First-principles data

[r²SCAN] tetragonal BaO2 (space group I4/mmm): unit cell volume = 99.54 Å³, number of formula units Z = 2, volume per atom = 16.59 Å³
[mBEEF] Ag3AsO4 (space group P-43n): unit cell volume = 243.0 Å³, number of atoms in the cell = 16
[PBEsol] BaAl2TiO6 (space group R32): unit cell volume (hexagonal axes) = 322.6 Å³, number of atoms in the cell = 30
[r²SCAN] cobalt aluminum oxide (CoAl3O6) (space group R-3): unit cell volume (hexagonal axes) = 510.6 Å³, number of atoms in the cell = 60
[HSE06] Sr6YGa(BO3)6 (space group R-3): unit cell volume (hexagonal axes, 96 atoms) = 1184 Å³, volume per atom = 12.33 Å³
[PET-OMAD-S (machine-learned potential)] AlB2-type HfB2: unit cell volume (3 atoms) = 29.27 Å³, volume per atom = 9.757 Å³
[PBEsol] V-Fe-Ni-Pt compound V2Fe4Ni3Pt3 (space group I4/mmm): unit cell volume = 294.3 Å³, number of atoms in the cell = 24
[TPSS] Ti-W-Al compound Ti3WAl2 (space group P4/mmm): unit cell volume (Z = 1) = 95.52 Å³
[r²SCAN] TaV4Mn5 (space group I4/mmm): unit cell volume = 541.6 Å³, number of atoms in the cell = 40
[PBEsol] Ta-Co compound TaCo2 (space group I4/mmm): unit cell volume = 76.35 Å³, number of atoms in the cell = 6, volume per atom = 12.72 Å³
[PBEsol] lanthanum zinc germanide (La2Zn6Ge3) (space group P-62m): unit cell volume (11 atoms) = 204.8 Å³
[PET-OMAD-S (machine-learned potential)] B19 MoIr: unit cell volume = 58.10 Å³, number of formula units Z = 2
[SevenNet-l3i5+D3(BJ) (machine-learned potential)] Ge2CO2 (space group I-4m2) (remark: doubtful: it relaxed to a cell whose proportions differ from the given one's by over 8%): unit cell volume = 133.4 Å³, number of formula units Z = 2, volume per atom = 13.34 Å³
[r²SCAN] potassium magnesium tin sulfide (K2MgSnS4) (space group I-4): unit cell volume = 449.4 Å³, number of formula units Z = 2
[AM05] Sc-Ag-Cu-In compound ScAgCuIn (space group F-43m): unit cell volume (16 atoms) = 277.3 Å³
[r²SCAN+rVV10] GeSiC2 (space group P-6m2): unit cell volume = 60.16 Å³, number of formula units Z = 1